Simulation summary

1. TlPr(SO4)2 (space group R-3): r2SCAN shifted to the HSE06 gap static refractive index n(0) 1.71, optical dielectric constant 2.91, n(589 nm) 1.73, static electronic birefringence 0.010, Δn(589 nm) 0.011, reciprocal dispersive power 51
2. FeAsSb (space group #10): SCAN computed bandgap energy 0.00 eV
3. PtZnLa<sub>2</sub>O<sub>6</sub> (space group #14), Eu<sub>La</sub> center: r2SCAN with HSE06 band edges unpaired-spin count for q = 0 6, unpaired-spin count for q = -1 7
4. monolayer BiOBr on Re(10-10): r2SCAN+rVV10 work per unit area to rigidly separate the interface 0.635 J m⁻², interfacial spacing 2.66 Å, work function Φ of the contact 4.81 eV, vacuum level change (sheet-covered minus bare surface) -0.427 eV
5. CrMgLu<sub>2</sub>O<sub>6</sub> (space group #2): r2SCAN+U mean combined spin moment of each Cr atom and the polarization it induces 2 Bohr magnetons
6. SnGa<sub>2</sub>La<sub>2</sub> (space group #127), La<sub>Ga</sub><sup>0</sup> center, periodic cell with 30 atoms: DFT (r2SCAN) (remark: doubtful: the result may have an error that comes from the set-up or the analysis) average outward displacement of the defect's nearest neighbors -0.134 Å
7. ZnCdGe<sub>2</sub>P<sub>4</sub> (space group #82), Al<sub>i</sub> center: r2SCAN, against HSE06's band edges depth of the donor charge transition level from the CBM 0.41 eV, acceptor level above the VBM 1.43 eV, energy separation between the deepest defect level and the nearest band edge 0.86 eV
8. CaAg<sub>2</sub>Rb<sub>2</sub>Br<sub>6</sub> (space group #12): r2SCAN+rVV10 CBM effective mass 0.41 m₀
9. MoSi2N4 on BiClTe: r2SCAN+rVV10 interface binding energy 14.54 meV/Å^2, interlayer spacing 3.551 Å, interfacial dipole shift -0.113 eV
10. AgNi (space group #166): PET-OMat-S (machine-learned potential) formation energy per atom 0.21 eV/atom
11. W<sub>3</sub>V (space group #225): r2SCAN+DMFT at 600 K with a fixed double counting proportion of states on the magnetic ions at the poorer edge of the DMFT band gap, defined as 0 if the gap is absent or set by a broad band 0.00 %
12. ZrSe<sub>3</sub>/GaS heterobilayer: r2SCAN+rVV10 interface binding energy 14.37 meV/Å^2, interlayer spacing 3.509 Å, interfacial dipole shift 0.015 eV